DFT results

* Ca3Rh4Sn2 (space group #12): DFT (r2SCAN) hull distance 86 meV/atom, atomisation energy per atom 4.41 eV/atom, DOS at the Fermi level 0.61 per eV per atom, band value of the electronic specific heat coefficient 12.87 mJ/(mol K²), theoretical density 6.48 g/cm^3, formation energy per atom including spin-orbit coupling -0.569 eV/atom
* Sr3InAlSi2 (space group #44): DFT (r2SCAN) hull distance 34 meV/atom, atomisation energy per atom 3.46 eV/atom, DOS at the Fermi level 0.27 per eV per atom, band value of the electronic specific heat coefficient 4.41 mJ/(mol K²), theoretical density 3.77 g/cm^3
* spinel Ni3O4: DFT (r2SCAN) hull distance 0.0 meV/atom, atomisation energy per atom 4.74 eV/atom, DOS at the Fermi level 0.45 per eV per atom, band value of the electronic specific heat coefficient 7.42 mJ/(mol K²), theoretical density 5.98 g/cm^3
* Mg2Ni2In3 (space group #12): DFT (r2SCAN) hull distance 29 meV/atom, atomisation energy per atom 3.02 eV/atom, DOS at the Fermi level 0.30 per eV per atom, band value of the electronic specific heat coefficient 4.97 mJ/(mol K²), theoretical density 6.49 g/cm^3
* Rb4TeI7 (space group #12): r2SCAN+rVV10 hull distance 104 meV/atom, atomisation energy per atom 2.44 eV/atom, DOS at the Fermi level 0.20 per eV per atom, band value of the electronic specific heat coefficient 5.5 mJ/(mol K²), theoretical density 3.91 g/cm^3, formation energy per atom including spin-orbit coupling -1.097 eV/atom
* Ca2GdO3 (space group #164): DFT (r2SCAN) hull distance 73 meV/atom, atomisation energy per atom 5.89 eV/atom, DOS at the Fermi level 0.17 per eV per atom, band value of the electronic specific heat coefficient 2.40 mJ/(mol K²), theoretical density 5.65 g/cm^3
* TiVSb (space group #139): DFT (r2SCAN) hull distance 15 meV/atom, atomisation energy per atom 4.39 eV/atom, DOS at the Fermi level 0.62 per eV per atom, band value of the electronic specific heat coefficient 4.38 mJ/(mol K²), theoretical density 6.82 g/cm^3, formation energy per atom including spin-orbit coupling -0.421 eV/atom
* BiVS2 (space group P-1): DFT (r2SCAN) hull distance 53 meV/atom, atomisation energy per atom 4.04 eV/atom, DOS at the Fermi level 0.27 per eV per atom, band value of the electronic specific heat coefficient 2.56 mJ/(mol K²), theoretical density 6.17 g/cm^3, formation energy per atom including spin-orbit coupling -0.809 eV/atom
* Cu7Ag (space group C2/m): DFT (r2SCAN) hull distance 56 meV/atom, atomisation energy per atom 3.71 eV/atom, DOS at the Fermi level 0.28 per eV per atom, band value of the electronic specific heat coefficient 5.36 mJ/(mol K²), theoretical density 9.41 g/cm^3
* LaUPu2O8 (space group #47): DFT (r2SCAN) hull distance 30 meV/atom, atomisation energy per atom 6.85 eV/atom, DOS at the Fermi level 0.45 per eV per atom, band value of the electronic specific heat coefficient 12.8 mJ/(mol K²), theoretical density 10.13 g/cm^3, formation energy per atom including spin-orbit coupling -3.657 eV/atom
* Rb4LiNp3S8 (space group #166): r2SCAN+rVV10 hull distance 22 meV/atom, atomisation energy per atom 4.53 eV/atom, DOS at the Fermi level 0.27 per eV per atom, band value of the electronic specific heat coefficient 10.2 mJ/(mol K²), theoretical density 5.00 g/cm^3, formation energy per atom including spin-orbit coupling -1.753 eV/atom
* Ba9Bi3N2 (space group #164): r2SCAN+rVV10 hull distance 57 meV/atom, atomisation energy per atom 3.60 eV/atom, DOS at the Fermi level 0.52 per eV per atom, band value of the electronic specific heat coefficient 17.1 mJ/(mol K²), theoretical density 6.27 g/cm^3, formation energy per atom including spin-orbit coupling -0.925 eV/atom
* La4Bi2Sb (space group #122): r2SCAN+rVV10 hull distance 17 meV/atom, atomisation energy per atom 4.74 eV/atom, DOS at the Fermi level 0.93 per eV per atom, band value of the electronic specific heat coefficient 15.33 mJ/(mol K²), theoretical density 7.73 g/cm^3, formation energy per atom including spin-orbit coupling -1.185 eV/atom
* Ru4Al3Si (space group #123): DFT (r2SCAN) hull distance 13 meV/atom, atomisation energy per atom 5.82 eV/atom, DOS at the Fermi level 0.62 per eV per atom, band value of the electronic specific heat coefficient 11.68 mJ/(mol K²), theoretical density 8.20 g/cm^3
* Sc4Ni2CuAg (space group #166): DFT (r2SCAN) hull distance 32 meV/atom, atomisation energy per atom 4.36 eV/atom, DOS at the Fermi level 0.72 per eV per atom, band value of the electronic specific heat coefficient 13.60 mJ/(mol K²), theoretical density 5.73 g/cm^3
* BaIn2Sn4 (space group #65): DFT (r2SCAN) hull distance 104 meV/atom, atomisation energy per atom 3.07 eV/atom, DOS at the Fermi level 0.40 per eV per atom, band value of the electronic specific heat coefficient 6.65 mJ/(mol K²), theoretical density 6.48 g/cm^3, formation energy per atom including spin-orbit coupling -0.229 eV/atom
* Rh2NiSb (space group #123): DFT (r2SCAN) hull distance 54 meV/atom, atomisation energy per atom 4.75 eV/atom, DOS at the Fermi level 0.32 per eV per atom, band value of the electronic specific heat coefficient 3.00 mJ/(mol K²), theoretical density 11.11 g/cm^3, formation energy per atom including spin-orbit coupling -0.222 eV/atom
* Ti5TaNb2 (space group #8): DFT (r2SCAN) hull distance 92 meV/atom, atomisation energy per atom 5.44 eV/atom, DOS at the Fermi level 1.21 per eV per atom, band value of the electronic specific heat coefficient 22.88 mJ/(mol K²), theoretical density 7.19 g/cm^3, formation energy per atom including spin-orbit coupling 0.088 eV/atom
* SrPd2SiP (space group #107): DFT (r2SCAN) hull distance 63 meV/atom, atomisation energy per atom 4.48 eV/atom, DOS at the Fermi level 0.41 per eV per atom, band value of the electronic specific heat coefficient 4.80 mJ/(mol K²), theoretical density 6.65 g/cm^3
* Hf3Ni2Ru (space group #123): DFT (r2SCAN) hull distance 90 meV/atom, atomisation energy per atom 6.31 eV/atom, DOS at the Fermi level 0.64 per eV per atom, band value of the electronic specific heat coefficient 9.00 mJ/(mol K²), theoretical density 12.89 g/cm^3, formation energy per atom including spin-orbit coupling -0.541 eV/atom
* Zr5As3S (space group #193): DFT (r2SCAN) hull distance 98 meV/atom, atomisation energy per atom 5.72 eV/atom, DOS at the Fermi level 0.49 per eV per atom, band value of the electronic specific heat coefficient 10.44 mJ/(mol K²), theoretical density 7.10 g/cm^3
* La2In2Si (space group #63): DFT (r2SCAN) hull distance 50 meV/atom, atomisation energy per atom 4.15 eV/atom, DOS at the Fermi level 0.42 per eV per atom, band value of the electronic specific heat coefficient 5.00 mJ/(mol K²), theoretical density 6.27 g/cm^3
* Sc3Mn2Ga9 (space group #71): DFT (r2SCAN) hull distance 13 meV/atom, atomisation energy per atom 3.62 eV/atom, DOS at the Fermi level 0.32 per eV per atom, band value of the electronic specific heat coefficient 10.6 mJ/(mol K²), theoretical density 6.23 g/cm^3
* Y2Rh3Ir2B4 (space group #69): DFT (r2SCAN) hull distance 42 meV/atom, atomisation energy per atom 6.57 eV/atom, DOS at the Fermi level 0.29 per eV per atom, band value of the electronic specific heat coefficient 7.6 mJ/(mol K²), theoretical density 10.16 g/cm^3, formation energy per atom including spin-orbit coupling -0.779 eV/atom